optB86b-vdW predicts that Ni2Mo3O8 [P63mc, #186] has a cell volume of 281.6 Å³ and a number of atoms in the cell of 26.
BEEF-vdW predicts that Sr2PtH4 [I4/mmm, #139] has a unit cell volume of 215.4 Å³, a number of formula units Z of 2 and a volume per atom of 15.38 Å³.
r2SCAN predicts that RbAlF4 [Pmmn, #59] has a unit cell volume of 327.1 Å³ and a number of atoms in the cell of 24.
PET-OMat-S (machine-learned potential) gives ordered Sn0.3Ge0.7 [R3m, #160] a unit cell volume (hexagonal axes, 30 atoms) of 831.1 Å³ and a volume per atom of 27.70 Å³.
r2SCAN predicts that TiMo2B6 [R-3m, #166] has a unit cell volume (hexagonal axes, Z = 3) of 234.3 Å³.
PBEsol+D3 predicts that ordered KCl0.2Br0.8 [I4/mmm, #139] has a volume of the conventional unit cell of 683.8 Å³, a number of atoms in the cell of 20 and a volume per atom of 34.19 Å³.
PBEsol gives beta-HgS a cell volume of 204.2 Å³ and a number of atoms in the cell of 8.
LDA gives CuPd2In [Fm-3m, #225] a volume of the conventional unit cell of 232.4 Å³ and a number of atoms in the cell of 16.
r2SCAN predicts that LiCaCl3 [R3c, #161] has a cell volume V (hexagonal axes, Z = 6) of 696.4 Å³.
r2SCAN+rVV10 predicts that γ-InSe has a unit cell volume (hexagonal axes) of 354.2 Å³ and a number of formula units Z of 6.
r2SCAN predicts that Zr3ON [R-3, #148] has a unit-cell volume (hexagonal axes) of 432.6 Å³ and a number of formula units Z of 6.
PET-OMat-S (machine-learned potential) predicts that Sr4Se3S [Pm-3m] has a conventional cell volume of 243.6 Å³, a number of atoms in the cell of 8 and a volume per atom of 30.45 Å³.
r2SCAN predicts that Mg7Mn(O2)8 [R-3, #148] has a unit cell volume (hexagonal axes, 72 atoms) of 689.8 Å³.
r2SCAN+rVV10 predicts that YBi2Cu3O4Cl [P4mm, #99] has a unit cell volume (Z = 2) of 342.5 Å³ and a volume per atom of 15.57 Å³.
PBEsol predicts that NaBaCoH6 [F-43m, #216] has a unit cell volume of 424.8 Å³, a number of atoms in the cell of 36 and a volume per atom of 11.80 Å³.
r2SCAN predicts that PbCu2FeTe4 [I-42m] has a unit cell volume (16 atoms) of 468.5 Å³ and a volume per atom of 29.28 Å³.
PBEsol predicts that TiAgZnIn [P4mm, #99] has a volume of the unit cell of 67.52 Å³ and a number of formula units Z of 1.
r2SCAN+rVV10 predicts that GaCr8Te16 [P-3m1, #164] has a volume of the unit cell of 651.2 Å³ and a number of formula units Z of 1.
PBEsol predicts that In2Sb2Al3As7 [R3m, #160] has a volume of the unit cell (hexagonal axes) of 1141 Å³ and a number of formula units Z of 3.
vdW-DF predicts that Ta2Si [I4/mmm] has a unit cell volume (Z = 2) of 102.6 Å³.
MS2 predicts that ScAu4 [I4/m, #87] has a unit cell volume of 172.4 Å³ and a number of atoms in the cell of 10.
r2SCAN+rVV10 predicts that KNi2S2 [I4/mmm, #139] has a unit cell volume (Z = 2) of 176.5 Å³.
r2SCAN+rVV10 gives Ge2Te3 [P-31m, #162] a unit-cell volume of 336.0 Å³ and a number of formula units Z of 2.
r2SCAN gives PtB [Cmcm, #63] a unit cell volume (8 atoms) of 86.48 Å³.